Compound	Symmetry	Method	Lowest optical phonon at Γ (negative if imaginary) by r2SCAN [cm⁻¹]	Highest phonon at Γ without the LO shift by r2SCAN [cm⁻¹]	Lowest phonon among the waves that double the cell (negative if imaginary) by r2SCAN [cm⁻¹]	Most imaginary phonon (negative, or 0 if there is none) by r2SCAN [cm⁻¹]	Top of the phonon spectrum by r2SCAN [cm⁻¹]	Mean phonon frequency by r2SCAN [cm⁻¹]
HoHg	Pm3̄m	r2SCAN, harmonic	81	81	31	0	118	69